{"formula": "rhombohedral K1 Rh1 S2", "sg": "R-3m", "xc": "TASK", "hole eff. mass (directional harmonic avg.) [m_0]": 1.231}
{"formula": "Ba3PbW2O6F8", "sg": "P1", "case": "on the lattice of Ba3CaW2O6F8", "xc": "mBJ", "hole eff. mass (directional harmonic avg.) [m_0]": 4.325}
{"formula": "triclinic C14N2H6SeS", "sg": "P1", "xc": "HSE06+D3(BJ)", "remark": "doubtful", "hole eff. mass (directional harmonic avg.) [m_0]": 0.479}
{"formula": "trigonal Cl6 Li1 Sr1 Tl1", "sg": "P312", "xc": "mTASK", "hole eff. mass (directional harmonic avg.) [m_0]": 1.944}
{"formula": "γ-InSe", "case": "[1-100] axis strained uniaxially by -2%", "xc": "rev-vdW-DF2", "remark": "doubtful: the gap is so narrow that the bands may be inverted", "hole eff. mass (directional harmonic avg.) [m_0]": 0.089, "lab value": "unstrained InSe (γ, R3m): hole mass = 0.73 m_e (in the basal plane, photoluminescence)"}
{"formula": "Pb3P2Se6", "sg": "P-3", "case": "-2% uniaxial strain along [1-100]", "xc": "PBEsol", "hole eff. mass (directional harmonic avg.) [m_0]": 0.290, "strain-induced change in total energy [meV atom⁻¹]": 0.678, "σ_uniaxial (tensile > 0) [GPa]": -0.376}
{"formula": "ScInN2", "sg": "P-4m2", "case": "1 + 1 superlattice", "xc": "TPSS", "hole eff. mass (directional harmonic avg.) [m_0]": 1.144}
{"formula": "rhombohedral As2 Ba4 Br1 H1", "sg": "R-3m", "xc": "LDA (VWN)", "hole eff. mass (directional harmonic avg.) [m_0]": 1.526}